DFT results

HSE06 predicts that HfTi2Cu3 [P-3m1, no. 164] (remark: another spin order may be lower) has a magnetic moment of 3.14 μB/formula unit.

r2SCAN+rVV10 predicts that Ti2OSe2 [P-1, no. 2] has a magnetic moment of 0.23 μB/formula unit.

PBE predicts that TiWCo4 [F-43m, no. 216] has a magnetic moment of 1.14 μB/formula unit.

r2SCAN predicts that LuRu2P2 [I4/mmm, no. 139] has a magnetic moment of 0.00 μB/formula unit.